Tl3ScCr2Se6 [C2/m]
functional: r²SCAN
total DOS at the Fermi energy calculated with SOC: 0.06 per eV per atom

Ba3InIr3 [Cmcm, #63]
functional: r²SCAN
total DOS at the Fermi energy calculated with SOC: 0.51 per eV per atom

SeTa2 [C2/m, #12]
functional: r²SCAN
total DOS at the Fermi energy calculated with SOC: 0.46 per eV per atom

FeAuZn [P4/nmm]
functional: r²SCAN
total DOS at the Fermi energy calculated with SOC: 0.37 per eV per atom

Co3Hf2Ru [P63/mmc, #194]
functional: r²SCAN
total DOS at the Fermi energy calculated with SOC: 0.71 per eV per atom
cohesive energy per atom with spin-orbit coupling (SOC): 5.66 eV/atom

UNi4Sn [F-43m]
functional: r²SCAN
total DOS at the Fermi energy calculated with SOC: 1.00 per eV per atom

FeTe2Zr [Pmna, #53]
functional: r2SCAN+rVV10
total DOS at the Fermi energy calculated with SOC: 0.48 per eV per atom

GaMgSn [I4mm, #107]
functional: r²SCAN
total DOS at the Fermi energy calculated with SOC: 0.41 per eV per atom

NiSn2Sr [R-3m, #166]
functional: r²SCAN
total DOS at the Fermi energy calculated with SOC: 0.35 per eV per atom

Br3IrLa6Pt2 [C2/m, #12]
functional: r2SCAN+rVV10
total DOS at the Fermi energy calculated with SOC: 0.78 per eV per atom

Al3Ir [P42/mnm, #136]
functional: r²SCAN
total DOS at the Fermi energy calculated with SOC: 0.06 per eV per atom
cohesive energy per atom with spin-orbit coupling (SOC): 4.89 eV/atom

Ir2Pt2Rh4W [C2/m, #12]
functional: r²SCAN
total DOS at the Fermi energy calculated with SOC: 0.84 per eV per atom
cohesive energy per atom with spin-orbit coupling (SOC): 5.92 eV/atom

NpBPO [Pmc21]
functional: r²SCAN
total DOS at the Fermi energy calculated with SOC: 0.11 per eV per atom

HfNi4Al3 [R-3m]
functional: r²SCAN
total DOS at the Fermi energy calculated with SOC: 0.53 per eV per atom
cohesive energy per atom with spin-orbit coupling (SOC): 4.99 eV/atom

Ba3Cu4Sb4 [C2/m, #12]
functional: r2SCAN+rVV10
total DOS at the Fermi energy calculated with SOC: 0.17 per eV per atom

Hf2In3Zr [Cmmm, #65]
functional: r²SCAN
total DOS at the Fermi energy calculated with SOC: 0.57 per eV per atom

6H-perovskite Ba3Ir2LuO9
functional: r²SCAN
total DOS at the Fermi energy calculated with SOC: 0.38 per eV per atom

Cl3Hg2In2 [P-1, #2]
functional: r2SCAN+rVV10
total DOS at the Fermi energy calculated with SOC: 0.26 per eV per atom

AuBa6NZn2 [P21/c, #14]
functional: r²SCAN
total DOS at the Fermi energy calculated with SOC: 0.58 per eV per atom

ordered YAu2In0.5Al1.5 [P-4m2, #115]
functional: r²SCAN
total DOS at the Fermi energy calculated with SOC: 0.45 per eV per atom

Co3FePt [P21/m, #11]
functional: r²SCAN
total DOS at the Fermi energy calculated with SOC: 0.69 per eV per atom
cohesive energy per atom with spin-orbit coupling (SOC): 4.80 eV/atom

Ir4SbSn3Sr2 [P-4m2, #115]
functional: r²SCAN
total DOS at the Fermi energy calculated with SOC: 0.46 per eV per atom

AuSnTb [P63mc, #186]
functional: r²SCAN
total DOS at the Fermi energy calculated with SOC: 0.12 per eV per atom

Hf2Ni3Ga5 [Cmc21]
functional: r²SCAN
total DOS at the Fermi energy calculated with SOC: 0.35 per eV per atom

cubic rhenium trioxide [Pm-3m, #221]
functional: r²SCAN
total DOS at the Fermi energy calculated with SOC: 0.21 per eV per atom

AuMnPd6 [P4/mmm, #123]
functional: r²SCAN
total DOS at the Fermi energy calculated with SOC: 0.91 per eV per atom

IrRh2Y5 [Pbam, #55]
functional: r²SCAN
total DOS at the Fermi energy calculated with SOC: 0.49 per eV per atom
cohesive energy per atom with spin-orbit coupling (SOC): 5.37 eV/atom

AuCa3 [P21/m, #11]
functional: r²SCAN
total DOS at the Fermi energy calculated with SOC: 0.82 per eV per atom

Ga5IrTi6 [Immm, #71]
functional: r²SCAN
total DOS at the Fermi energy calculated with SOC: 0.62 per eV per atom

BaLa5Te8 [I-4, #82]
functional: r2SCAN+rVV10
total DOS at the Fermi energy calculated with SOC: 0.62 per eV per atom

HfNi2Zn [Fm-3m, #225]
functional: r²SCAN
total DOS at the Fermi energy calculated with SOC: 0.58 per eV per atom
cohesive energy per atom with spin-orbit coupling (SOC): 4.58 eV/atom

Y3IrAl3Si2 [P-62m]
functional: r²SCAN
total DOS at the Fermi energy calculated with SOC: 0.25 per eV per atom
cohesive energy per atom with spin-orbit coupling (SOC): 5.23 eV/atom